DFT results

Calculations on the Mössbauer signal from 99Ru nuclei in RuP2O7 (space group P-1) with r2SCAN yield a mean IS (vs. metallic Ru) of -0.31 mm/s.

With r2SCAN, we obtain for the Mössbauer signal from 99Ru nuclei in IrRu11Ba20O48 (space group Pm) a mean IS (vs. metallic Ru) of -0.01 mm/s.